DFT results

crystal  symmetry  system  functional  result
Al₂MgGeN₄  I-42m  -  PET-OMat-S (machine-learned potential)  lowest optical-branch frequency at the BZ center (negative for an imaginary mode) 277.2 cm-1; lattice thermal conductivity at 300 K, averaged over x, y and z 72.83 W/m·K; phonon thermal conductivity perpendicular to the c-axis at 300 K 75.10 W/m·K; lattice thermal conductivity κ_L along c at 300 K 68.31 W/m·K; κ_l,avg (300 K, no isotope scattering) 81.98 W/m·K
AlIn₄Sr₅  P4/mmm  -  r2SCAN meta-GGA  DOS(E_F) 0.51 per eV per atom
Pt₂ZrMgSb₂  I-42d  at T = 600 K  r2SCAN meta-GGA  phonon frequency at 50% of cumulative κ_lat (grain size 100 nm) 55 cm-1; phonon frequency at 90% of cumulative κ_lat (grain size 100 nm) 100 cm-1
ZnMgSiO₄  Pmc2₁  Li_Mg defect, 1/4 substitution  r2SCAN meta-GGA  unit-cell edge length a 2.767 Å; unit cell dimension b 4.947 Å; cell length c 9.246 Å; ⟨d_NN⟩ (dopant site, 6-fold coordination) 2.204 Å; volume change per atom 0.334 %
2H-CuAlO2  P63/mmc  interstitial Al  r2SCAN with HSE06 band edges  unpaired electron count at charge +3 0.00; unpaired electron count at charge +2 1; unpaired electron count at charge +1 0.00; unpaired electron count at charge 0 1; unpaired electron count at charge -1 0.00
Cd₂YCsBr₈  C2/m  -  r2SCAN+rVV10  conduction-band density-of-states effective mass 0.61 m_e; 300 K effective density of conduction-band states N_C 1.2e+19 cm⁻³; energy distance from the lowest conduction band to the next 0.68 eV; effective mass of a hole (m*_h) 2.7 m_e; m_h* (DOS) 3.3 m_e; valence band effective density of states N_v at 300 K 1.5e+20 cm⁻³
Fe₂LaSr₃O₈  Amm2  -  r2SCAN+U  bulk modulus K 135 GPa
C₁₄H₁₂N₂O₈  P-1  -  r2SCAN with spin–orbit coupling  hole-band spin splitting 0.00 meV; spin-splitting coefficient α_VB 0.00 eV Å; SOC-induced conduction-band spin splitting 0.00 meV; coefficient α of the linear-in-k spin splitting in the conduction band 0.00 eV Å